{"compound": "YCuS2", "space_group": "P3m1", "method": "r2SCAN", "rms displacement along one axis at 0 K (Y) [Å]": 0.040, "rms displacement along one axis at 0 K (Cu) [Å]": 0.053, "rms displacement along one axis at 0 K (S) [Å]": 0.049}
{"compound": "zinc cobalt oxide ZnCo3O7", "space_group": "R-3, rhombohedral", "method": "r2SCAN+U", "rms displacement along one axis at 0 K (Zn) [Å]": 0.041, "rms displacement along one axis at 0 K (Co) [Å]": 0.034, "rms displacement along one axis at 0 K (O) [Å]": 0.051}
{"compound": "δ-RbPbI3", "method": "r2SCAN+rVV10", "rms displacement along one axis at 0 K (Rb) [Å]": 0.062, "rms displacement along one axis at 0 K (Pb) [Å]": 0.042, "rms displacement along one axis at 0 K (I) [Å]": 0.051}
{"compound": "CaRhIn", "space_group": "Pnma", "method": "r2SCAN", "rms displacement along one axis at 0 K (Ca) [Å]": 0.054, "rms displacement along one axis at 0 K (Rh) [Å]": 0.042, "rms displacement along one axis at 0 K (In) [Å]": 0.039}
{"compound": "manganese molybdenum nitride MnMoN2", "space_group": "Pbcm, orthorhombic", "method": "r2SCAN", "rms displacement along one axis at 0 K (Mn) [Å]": 0.044, "rms displacement along one axis at 0 K (Mo) [Å]": 0.027, "rms displacement along one axis at 0 K (N) [Å]": 0.050}
{"compound": "alpha-LiNH2", "method": "r2SCAN", "rms displacement along one axis at 0 K (Li) [Å]": 0.089, "rms displacement along one axis at 0 K (N) [Å]": 0.073, "rms displacement along one axis at 0 K (H) [Å]": 0.167}
{"compound": "Sm-Zn compound SmZn12", "space_group": "I4/mmm, tetragonal", "method": "r2SCAN", "rms displacement along one axis at 0 K (Sm) [Å]": 0.033, "rms displacement along one axis at 0 K (Zn) [Å]": 0.048}
{"compound": "scandium cobalt germanide ScCoGe", "space_group": "Pnma, orthorhombic", "method": "r2SCAN", "rms displacement along one axis at 0 K (Sc) [Å]": 0.044, "rms displacement along one axis at 0 K (Co) [Å]": 0.041, "rms displacement along one axis at 0 K (Ge) [Å]": 0.038}
{"compound": "cesium gadolinium sulfide CsGdS2", "space_group": "R-3m, rhombohedral", "method": "r2SCAN+rVV10", "rms displacement along one axis at 0 K (Cs) [Å]": 0.046, "rms displacement along one axis at 0 K (Gd) [Å]": 0.035, "rms displacement along one axis at 0 K (S) [Å]": 0.052}
{"compound": "trirutile Li2TiF6", "method": "r2SCAN", "rms displacement along one axis at 0 K (Li) [Å]": 0.091, "rms displacement along one axis at 0 K (Ti) [Å]": 0.042, "rms displacement along one axis at 0 K (F) [Å]": 0.064}
{"compound": "half-Heusler YPdBi", "space_group": "F-43m, cubic", "method": "r2SCAN", "rms displacement along one axis at 0 K (Y) [Å]": 0.039, "rms displacement along one axis at 0 K (Pd) [Å]": 0.040, "rms displacement along one axis at 0 K (Bi) [Å]": 0.031}
{"compound": "barium copper silicide BaCu9Si4", "space_group": "I4/mcm, tetragonal", "method": "r2SCAN", "rms displacement along one axis at 0 K (Ba) [Å]": 0.033, "rms displacement along one axis at 0 K (Cu) [Å]": 0.043, "rms displacement along one axis at 0 K (Si) [Å]": 0.049}
{"compound": "magnesium silicide Mg15Si", "space_group": "P-6m2, hexagonal", "method": "r2SCAN", "rms displacement along one axis at 0 K (Mg) [Å]": 0.066, "rms displacement along one axis at 0 K (Si) [Å]": 0.073}
{"compound": "potassium gold phosphide K2AuP", "space_group": "Cmcm, orthorhombic", "method": "r2SCAN+rVV10", "rms displacement along one axis at 0 K (K) [Å]": 0.067, "rms displacement along one axis at 0 K (Au) [Å]": 0.041, "rms displacement along one axis at 0 K (P) [Å]": 0.056}
{"compound": "calcium aluminum phosphide Ca5Al2P6", "space_group": "Pbam, orthorhombic", "method": "r2SCAN", "rms displacement along one axis at 0 K (Ca) [Å]": 0.051, "rms displacement along one axis at 0 K (Al) [Å]": 0.052, "rms displacement along one axis at 0 K (P) [Å]": 0.051}
{"compound": "ZnMn3O7·3H2O", "space_group": "R-3", "method": "r2SCAN+U+rVV10", "rms displacement along one axis at 0 K (Zn) [Å]": 0.044, "rms displacement along one axis at 0 K (Mn) [Å]": 0.035, "rms displacement along one axis at 0 K (O) [Å]": 0.057, "rms displacement along one axis at 0 K (H) [Å]": 0.157}